substitutional P on the Si site at the type-B NiSi2/Si(111) interface, 1.95×10¹⁴ cm⁻²; DFT (r2SCAN) (remark: a lone dopant may differ; an idealized interface; this method failed its lab check); energy on the substitutional site in the interior of Si relative to the main interface site 0.50 eV; energy change on moving the solute from the main interface site to a substitutional site in the 6th Si atomic layer 0.40 eV; energy difference ΔE (substitutional site in the 3rd Si atomic plane minus main interfacial site) 0.25 eV; E_rel (substitutional, Si atomic layer 2, main interface site = 0) 0.09 eV; energy difference ΔE for Si-site substitution in the first Si atomic layer, measured from the main interface site 0.00 eV; energy of the Si-site substitutional defect in the first atomic layer on the NiSi2 side, relative to the primary interface site 0.15 eV
C49-TiSi2(010)//Si0.5Ge0.5(001) interface, Al on Ge/Si site, 1.62×10¹⁴ cm⁻²; DFT (r2SCAN) (remark: a nearly equal site gives another shift; an idealized interface; this method failed its lab check); relative energy (Ge site in bulk-like Si0.5Ge0.5 vs. main interface site) 0.94 eV; relative energy (Si site in bulk-like Si0.5Ge0.5 vs. main interface site) 0.90 eV; ΔE (replacing Si in Si0.5Ge0.5 atomic layer 6, with respect to the main interface site) 0.81 eV; E(Si site, Si0.5Ge0.5 atomic layer 3) − E(main interface site) 0.49 eV; energy of the Si-site substitutional defect in the first atomic layer on the Si0.5Ge0.5 side, relative to the primary interface site 0.02 eV; energy of the Ge-site substitutional defect in the first atomic layer on the Si0.5Ge0.5 side, relative to the primary interface site 0.00 eV
TiN(001)//In0.5Ga0.5As(001) interface, Zn on Ga/In site, 1.44×10¹⁴ cm⁻²; hybrid DFT (HSE06) (remark: an idealized interface; the same calculation in r2SCAN failed its lab check on Si and Ge); relative energy (Ga site in bulk-like In0.5Ga0.5As vs. main interface site) 0.46 eV; energy to move the impurity from the main interface site to the Ga site in the fourth atomic layer of In0.5Ga0.5As 0.00 eV; ΔE (substituting for Ga in In0.5Ga0.5As atomic layer 2, relative to the main interface site) -0.04 eV
S in place of P at the interface of In0.5Al0.5P on In0.5Ga0.5P(001), 1.55×10¹⁴ per cm²; DFT (r2SCAN); relative energy (P site in bulk-like In0.5Ga0.5P vs. main interface site) -0.01 eV; energy for P-site substitution in the seventh In0.5Ga0.5P atomic plane with respect to the main interfacial site 0.00 eV; E(P site, In0.5Ga0.5P atomic layer 3) − E(main interface site) 0.04 eV; energy of the P-site substitutional defect in the first atomic layer on the In0.5Ga0.5P side, relative to the primary interface site 0.01 eV; ΔE (substituting for P in In0.5Al0.5P atomic layer 2, relative to the main interface site) 0.00 eV; relative energy (P site in bulk-like In0.5Al0.5P vs. main interface site) 0.00 eV
In_Ga at the ErAs(001)/GaAs(001) interface with As termination, 1.56×10¹⁴ cm⁻²; hybrid DFT (HSE06) (remark: an idealized interface; the same calculation in r2SCAN failed its lab check on Si and Ge); relative energy (Ga site in bulk-like GaAs vs. main interface site) 0.20 eV; energy to move the impurity from the main interface site to the Ga site in the fourth atomic layer of GaAs 0.00 eV; ΔE (substituting for Ga in GaAs atomic layer 2, relative to the main interface site) 0.08 eV
aluminum contact on germanium, Al(001)/Ge(001), with silicon replacing germanium at the interface, 1.55×10¹⁴ cm⁻²; hybrid DFT (HSE06) (remark: an idealized interface; the same calculation in r2SCAN failed its lab check); energy on the substitutional site in the interior of Ge relative to the main interface site -0.02 eV; energy difference ΔE (substitutional site in the 3rd Ge atomic plane minus main interfacial site) 0.00 eV; energy difference ΔE for Ge-site substitution in the first Ge atomic layer, measured from the main interface site 0.02 eV
Zn substituting for Ge or Si at the Si/Si0.75Ge0.25(001) interface, 1.66×10¹⁴ cm⁻²; hybrid DFT (HSE06) (remark: the alloy is an ordered stand-in); relative energy (Si site in bulk-like Si0.75Ge0.25 vs. main interface site) 0.07 eV; E(Si site, Si0.75Ge0.25 atomic layer 3) − E(main interface site) 0.00 eV; ΔE (substituting for Si in Si0.75Ge0.25 atomic layer 2, relative to the main interface site) 0.01 eV; energy on the substitutional site in the interior of Si relative to the main interface site 0.33 eV
Al_Si at the Y3Si5(0001)/Si(111) interface, 1.3×10¹⁴ cm⁻²; hybrid DFT (HSE06) (remark: an idealized interface; the same calculation in r2SCAN failed its lab check); energy on the substitutional site in the interior of Si relative to the main interface site 1.08 eV; energy difference ΔE (substitutional site in the 3rd Si atomic plane minus main interfacial site) 0.46 eV; E_rel (substitutional, Si atomic layer 2, main interface site = 0) 0.00 eV; ΔE (substituting for Si in Y3Si5 atomic layer 2, relative to the main interface site) 0.11 eV; relative energy (Si site in bulk-like Y3Si5 vs. main interface site) -0.04 eV